First-principles data

LaNiGe$_2$ in Cmcm, (131) surface plane
functional: PET-MAD (on structures that it relaxed, not DFT)
MLIP activation barrier E$_a$ for H$_2$ dissociation from the gas phase at MLIP-optimized geometries: 0.00 eV
activation energy for H$_2$* dissociation (ML potential energies and geometries): 0.19 eV